r²SCAN+rVV10 run on BN2S2OF7 [P2_1/m] finished: formation energy per atom = -1.55 eV/atom
DFT-r2SCAN run on Sc-Pt-Sn compound Sc5Pt6Sn [Immm] finished: formation energy per atom = -1.20 eV/atom
optPBE-vdW run on WMoSi2 (tungsten molybdenum silicide) [P2_1/m] finished: formation energy per atom = -0.11 eV/atom
DFT-r2SCAN run on Rb3Ca2CdF9 (rubidium calcium cadmium fluoride) [P-3m1] finished: formation energy per atom = -3.38 eV/atom